First-principles data

* CsSiS$_3$ [#2]: HSE (remark: doubtful: the cell's symmetry or starting geometry may have kept it from a lower structure) unit cell volume (10 atoms) 286.4 Å³
* Li8HfO6 [R-3]: LAK unit cell volume (hexagonal axes, Z = 3) 398.8 Å³
* GeSe [I4/mmm]: vdW-DF2 cell volume (Z = 4) 232.6 Å³
* Sn$_4$C$_3$Ge [#156]: LDA cell volume 141.8 Å³, number of atoms in the cell 8, volume per atom 17.72 Å³
* Mg2Au4AgAl [R-3m]: EAM (force field) volume of the conventional unit cell (hexagonal axes) 436.3 Å³, number of atoms in the cell 24
* Cd$_2$BeS$_2$Se [#44]: PET-OMAD-S (machine-learned potential) volume of the unit cell (12 atoms) 261.4 Å³
* lithium indate [#141]: PET-OMAD-S (machine-learned potential) volume of the conventional unit cell (16 atoms) 175.2 Å³
* CsCl-type CsBr [Pm-3m]: r²SCAN+D3(BJ) cell volume 78.80 Å³, number of formula units Z 1
* cuprous tetrachloroaluminate [#112]: GGA-PBEsol unit-cell volume (12 atoms) 288.0 Å³, volume per atom 24.00 Å³
* Ga$_2$PAs [#26]: r²SCAN unit cell volume (8 atoms) 171.6 Å³, volume per atom 21.45 Å³
* YTiF6 [P-1]: r²SCAN+U unit cell volume 138.2 Å³, number of formula units Z 1, volume per atom 17.27 Å³
* Ti2CoCu [P4/mmm]: r²SCAN volume of the conventional unit cell 54.05 Å³, number of atoms in the cell 4, volume per atom 13.51 Å³